Simulation summary

| crystal | symmetry | functional | specific surface energy [J/m^2] |
|---|---|---|---|
| W2PN(10-12) surface | P-6m2 | DFT (r2SCAN) | 1.6 |